TiAuIn (space group Cmcm) was studied in GGA-PBEsol, where its volume of the unit cell (Z = 4) equals 216.5 Å³.
Within GGA-PBEsol, CaAuZn2 (space group P2_1/m) is found to have a volume of the unit cell (Z = 2) of 151.8 Å³.
Within optB88-vdW, 2H-Au is found to have a volume of the unit cell of 35.96 Å³ and a number of atoms in the cell of 2.
Ta2CN (space group Cm) was studied in GGA-PBEsol, where its volume of the unit cell equals 349.8 Å³ and its number of atoms in the cell equals 32.
InAlSi2 (space group P4/mmm) was studied in rev-vdW-DF2, where its volume of the unit cell equals 76.61 Å³, its number of formula units Z equals 1 and its volume per atom equals 19.15 Å³.
Within GGA-PBEsol, ZrPdNiSn (space group F-43m) is found to have a volume of the unit cell of 262.7 Å³ and a number of formula units Z of 4.
In2NP (space group P3m1) was studied in optB88-vdW, where its volume of the unit cell equals 85.11 Å³ and its number of atoms in the cell equals 4.
Within MACE-MPA-0 (machine-learned potential), TaMo3Ru4Au4 (space group Imm2) is found to have a volume of the unit cell of 384.5 Å³ and a number of atoms in the cell of 24.